Simulation summary

| Formula | Symmetry | Method | Total magnetic moment [μB per formula unit] |
|---|---|---|---|
| Mg3V2O5 | #166 | r2SCAN+U | 0.00 |
| platinum silicide | #198 | r2SCAN | 0.00 |
| MoVTe4 | P-6m2 | PBEsol | 0.84 |
| Sc2CoGe2 | #12 | PBE | 0.00 |